Ni2GeO4 (space group Fd-3m) by r2SCAN+U → frequency of the most intense infrared-active mode 656 cm^-1, integrated molar absorption coefficient of the strongest IR line 1980 km/mol per formula unit, volume-normalised total infrared band strength 57.16 km/mol per Å³, fraction of the total IR intensity in the strongest line 50 %, frequency of the highest optical mode at q = 0 neglecting LO–TO splitting 755 cm^-1